Simulation summary

compound & symmetry & functional & result \\
\hline
Tl2Te5 & I4/m & RPBE & cell volume V 604.9 Å³; number of atoms in the cell 14 \\
W-Mo-Ir-Cu compound WMoIrCu & Pmm2, orthorhombic & r²SCAN & unit cell volume (4 atoms) 57.41 Å³ \\
Ir1 Ni2 Pt4 Ru1 Si8 & Cm, monoclinic & PBEsol & cell volume V 443.6 Å³; number of atoms in the cell 32 \\
ZrTe3 & P21/m & r²SCAN+rVV10 & unit cell volume (Z = 2) 236.2 Å³; volume per atom 29.52 Å³ \\
Al1 Ga1 In2 P3 Sb1 & Pm, monoclinic & PBEsol & unit-cell volume 197.3 Å³; number of atoms in the cell 8; volume per atom 24.66 Å³ \\
LaIr3Ga2 & P6/mmm & r²SCAN & cell volume (6 atoms) 106.0 Å³ \\
gold titanium silicide Au$_2$TiSi & P4/nmm, tetragonal & r²SCAN & unit cell volume 133.8 Å³; number of atoms in the cell 8 \\
Zn4Ni5Te3O18 & P3 & r²SCAN+U & unit cell volume 317.4 Å³; number of atoms in the cell 30 \\
S5 Sn1 Te1 W2 & Cm, monoclinic & optPBE-vdW & cell volume V 413.1 Å³; number of formula units Z 2 \\
lead tin selenide Pb$_4$SnSe$_5$ & R$\bar{3}$m, rhombohedral & PBE & unit cell volume (hexagonal axes) 888.2 Å³; number of formula units Z 3 \\
Ba3Sc2O5F2 & I4/mmm & r²SCAN & unit cell volume (24 atoms) 382.1 Å³ \\
PdAg2 & Immm & PET-MAD-S 1.6 (machine-learned potential) & conventional cell volume (6 atoms) 99.08 Å³; volume per atom 16.51 Å³ \\
potassium chromium oxide K$_2$CrO$_2$ & P$\bar{3}$m1, trigonal & MACE-MPA-0 (machine-learned potential) & cell volume V 105.9 Å³; number of formula units Z 1 \\
Rb3NbTe4 & P-421c & r²SCAN+rVV10 & conventional cell volume (Z = 2) 673.4 Å³; volume per atom 42.09 Å³ \\
hafnium zirconium oxide Hf$_3$Zr$_3$O$_2$ & P321, trigonal & MACE-MPA-0 (machine-learned potential) & cell volume (8 atoms) 141.7 Å³ \\
BC8 Ge & - & GFN1-xTB (tight binding) & volume of the conventional unit cell (16 atoms) 361.1 Å³ \\
lithium barium niobium oxide LiBa$_5$Nb$_4$O$_{15}$ & R$\bar{3}$m, rhombohedral & r²SCAN & unit cell volume (hexagonal axes) 1043 Å³; number of atoms in the cell 75; volume per atom 13.91 Å³ \\
strontium titanium niobium oxide Sr$_2$TiNbO$_6$ & P4/mmm, tetragonal & r²SCAN+U & unit-cell volume 126.0 Å³; number of formula units Z 1; volume per atom 12.60 Å³ \\
Rh2Pd13 & P-1 & PBEsol & cell volume 216.0 Å³; number of atoms in the cell 15 \\
tantalum rhenium carbide TaRe$_2$C & I4/mmm, tetragonal & r²SCAN & volume of the conventional unit cell (8 atoms) 105.6 Å³; volume per atom 13.20 Å³ \\
lead titanium oxide PbTiO$_3$ & Imma, orthorhombic & MACE-MPA-0 (machine-learned potential) & conventional cell volume 251.1 Å³; number of formula units Z 4; volume per atom 12.55 Å³ \\
As1 Ce2 P1 & R$\bar{3}$m, rhombohedral & PBEsol & unit-cell volume (hexagonal axes) 291.4 Å³; number of formula units Z 3 \\
C6H3Cl3 & C2/c & rVV10 & cell volume 678.7 Å³; number of formula units Z 4; volume per atom 14.14 Å³ \\
In7P3Bi2Sb2 & R3m & PET-OMAD-S (machine-learned potential) & unit-cell volume (hexagonal axes) 1311 Å³; number of formula units Z 3 \\